Simulation summary

With HSE06+D3(BJ), we obtain for AsI2SbTe2 [No. 6] an excess enthalpy over a mechanical mixture of P21/m TeAsI and P21/m TeSbI of 6.997 meV/atom.